Computed values

When strontium magnesium molybdate double perovskite (space group P2_1/c) (T/K = 300) is calculated with DFT-r2SCAN, the cubic anharmonic force as a percentage of the harmonic force at classical thermal displacements is 14, the four-phonon scattering as a percentage of all scattering of heat-carrying phonons is 15 and the off-diagonal contribution to lattice thermal conductivity in percent is 21.